* tetragonal Ni4La2GeSb3 (space group P-4m2, No. 115): DFT-r2SCAN unit cell volume 194.0 Å³, number of formula units Z 1